MACE-MPA-0 (machine-learned potential) predicts that cubic ZrO2 [Fm-3m] has an energy relative to the Pbcn phase of 45.71 meV per atom.